Ba1 Ca2 Mg1 O8 Si2 in P-3 by a photodiode's simulation (drift-diffusion, with HSE06's gap and AMSET on r2SCAN's bands) => bandwidth-efficiency product 0.00 GHz, quantum efficiency η at λ = 193 nm 0.00 %